r2SCAN+U run on monoclinic NaV(SO₄)F₂ (No. 11) finished: total magnetic moment per atom = 0.00 μB/atom
r2SCAN+rVV10 run on rhombohedral Sr₂AsBr (No. 166) finished: total magnetic moment per atom = 0.00 μB/atom
HISS run on monoclinic CrAu₄ (No. 12), (001) in-plane biaxial strain of +4.5%, no out-of-plane cell relaxation finished: total magnetic moment per atom = 0.00 μB/atom
r2SCAN meta-GGA run on D019 Fe3Ga (P63/mmc) finished: total magnetic moment per atom = 1.84 μB/atom
r2SCAN+U run on triclinic Na₄MnO₄ (No. 2) (remark: the magnetic order is undecided) finished: total magnetic moment per atom = 0.33 μB/atom
r2SCAN meta-GGA run on tetragonal SrTi₂As₂O (No. 123) finished: total magnetic moment per atom = 0.00 μB/atom
r2SCAN+U run on tetragonal Sr₃MnO₅ (No. 139) finished: total magnetic moment per atom = 0.00 μB/atom
r2SCAN+rVV10 run on orthorhombic RbMnUTe₅ (No. 51) finished: total magnetic moment per atom = 0.00 μB/atom
r2SCAN meta-GGA run on cubic Ni₄PtIn (No. 216) finished: total magnetic moment per atom = 0.29 μB/atom
r2SCAN+U run on monoclinic CaLaTi₂O₆ (No. 7) finished: total magnetic moment per atom = 0.10 μB/atom
r2SCANh run on orthorhombic TaSbO₄ (No. 52) finished: total magnetic moment per atom = 0.00 μB/atom
r2SCAN meta-GGA run on monoclinic FeRh₂ (No. 8) finished: total magnetic moment per atom = 0.00 μB/atom
r2SCAN+rVV10 run on tetragonal AcCuBi₂ (No. 139) finished: total magnetic moment per atom = 0.00 μB/atom
DFT (PBEsol) run on monoclinic RbCr₅S₈ (No. 12), (001) biaxial strain, ε = +1.5% finished: total magnetic moment per atom = 1.07 μB/atom
PBEsol+SOC run on MnTe (F-43m), on the lattice of MgTe finished: total magnetic moment per atom = 2.49 μB/atom
DFT-LDA run on tetragonal FeCo₅Li₂ (No. 139), using the FeCo₅Zn₂ cell parameters finished: total magnetic moment per atom = 1.19 μB/atom